DFT results

Q: What does HSE06+D3 give for triclinic C4H4N2O3 (P-1, No. 2) (under 3 GPa)?
A: The first-shell N bond distance (max.) is 1.036 angstrom and the relative change in volume ΔV/V0 is -10.64 %.